When a disordered solid solution of V0.25Pd0.75F3 (C2/c) is calculated with r2SCAN+U, the energy of formation is -1.93 eV/atom.
When PbMoO3(SeO3) (P-1) is calculated with r²SCAN, the energy above hull is 0.0 meV/atom, the cohesive energy is 4.69 eV/atom, the density is 5.98 g/cm³ and the formation energy with spin-orbit coupling is -1.531 eV/atom. Experimentally, PbMoO3(SeO3) (triclinic) has a density of 6.071 g/cm³ (calculated from X-ray cell).
We ran BEEF-vdW on Cs2UO2I4 (C2/m) (remark: without LO-TO splitting) and found that its top optical phonon is 903 cm-1.
We ran r²SCAN on wurtzite LiBr (P6_3mc) and found that its bulk modulus is 21 GPa. Experiment gives LiBr (NaCl structure, Fm-3m) a bulk modulus of 23.8 GPa (298 K, adiabatic).
We ran PBE0 on hafnium incorporated on the silicon sublattice adjacent to a silicon monovacancy (Hf_Si–V_Si) in α-quartz SiO2 (P3_221) (remark: the host may rearrange around Hf_Si–v_Si(-1); Hf_Si–v_Si can rearrange into a lower defect) and found that its transition level above valence band (0/-1) is 2.84 eV.
We ran HSE on Cs3BiO3 (P2_13) and found that its calculated band gap is 4.29 eV.
We ran r2SCAN+U on ScWF6 (R-3) and found that its electron mass (in the ab plane) is 15 m_e and its electron mass (along c) is 11 m_e.
When the vanadium interstitial in pyrite-type PtN2 is calculated with r²SCAN, the volume that one added V atom takes up is 25.7 Å³ and the change of the cell's net moment with one V atom added is 1.6 μB.